Computed values

LiHg2S2I (No. 36) / r²SCAN / valence-band DOS effective mass: 0.893 m_e / energy separation between the highest and second-highest valence bands at the VBM k-point: 0.15 eV